Computed values

We ran r²SCAN+rVV10 on In(101)/HoAs(100) and found that its work of separation W_sep is 0.875 J m⁻², its d_min (film–substrate) is 2.82 angstrom and its contact potential difference (CPD) is -0.0938 eV.
When the (312) surface of TiW7 [P4/mmm] is calculated with r²SCAN, the surface energy is 3.7 J m⁻².
When ordered GaSi0.5Ge0.5O3 [P31m, trigonal] (at p = 12 GPa) is calculated with PBEsol, the mh* (harmonic average over directions) is 0.909 mₑ.
We ran r²SCAN+U on BaNbV2O8 [P-3m1, trigonal] and found that its colour parameter L* is 39, its a* coordinate in CIELAB color space is -1, its b* value is -6 and its colour coordinate C* (CIELAB) is 6.
When Ca2Ga2Sn2O9 [Pbcn, orthorhombic] is calculated with r²SCAN, the hydrostatic pressure coefficient of the energy gap is 51.0 meV/GPa, the calculated change in band gap per unit volumetric strain is -6.42 eV, the calculated derivative of the smallest direct gap with respect to ln V is -6.42 eV and the bulk modulus under hydrostatic loading is 126 GPa.
We ran r²SCAN on Cu as a dilute alloying solute in CeRhAl [Pnma, orthorhombic] (remark: it replaces Rh; with a chemical potential of -1.78 eV for the replaced atom) and found that its enthalpy of solution from the pure element is -0.32 eV.
When BaMgAuSn2 [I-4m2, tetragonal] is calculated with r²SCAN, the Im ε_inter at ħω = 0.5 eV is 10, the Im ε_inter at ħω = 0.75 eV is 13, the Im ε_inter at ħω = 1 eV is 13, the Im ε_inter at ħω = 1.25 eV is 20, the Im ε_inter at ħω = 1.5 eV is 19 and the Im ε_inter at ħω = 2 eV is 15.
When ordered Mg0.5Zn0.5Cu2Al [P4/mmm, tetragonal] is calculated with r²SCAN, the reflectance (λ = 450 nm) is 66 %, the reflectance (λ = 550 nm) is 62 %, the reflectance (λ = 633 nm) is 59 % and the reflectance (λ = 650 nm) is 58 %.
We ran PBEsol+DMFT on PtPd3Fe4 [I4/mmm, tetragonal] and found that its max. long-lived d moment (PM state) is 2.672 Bohr magnetons and its largest instantaneous d-shell magnetic moment is 2.857 Bohr magnetons.
We ran r²SCAN on LaNiGe2 [Cmcm, orthorhombic] and found that its G-modulus is 56.0 GPa, its E is 142 GPa, its Poisson's coefficient ν is 0.27, its mass density is 7.36 g/cm^3, its bulk modulus under hydrostatic loading is 100 GPa and its elastic anisotropy (universal index) is 0.15.
When CuAlTe2(110)/TiS3(001) is calculated with r²SCAN+rVV10, the work of separation W_sep is 0.20 J m⁻², the d_min (film–substrate) is 2.28 angstrom and the dipole-induced potential shift at the interface is 0.07 eV.
When LaPTe [P21/m, monoclinic] is calculated with r²SCAN+rVV10, the real part of the dielectric function at 633 nm is 11 and the imaginary permittivity ε″ at 633 nm is 6.1.